[HSE] amorphous Al₀.₂₈₅₇Mg₀.₁₄₂₉O₀.₅₇₁₄, O monovacancy, mean over sites (remark: this method missed its lab check; a learned potential made the glass; only 3 of 6 sites gave a value; often inside a band): vertical level above valence band (charge -1 to -2) = 6.29 eV, vertical level below conduction band (charge -1 to -2) = -1.04 eV
[HSE] amorphous Zr₀.₃₃₃₃O₀.₆₆₆₇, Br interstitial, mean over sites (remark: this method missed its lab check; a learned potential made the glass; only 1 of 6 sites gave a value): vertical level above valence band (charge -1 to 0) = 0.17 eV, vertical level below conduction band (charge -1 to 0) = 4.81 eV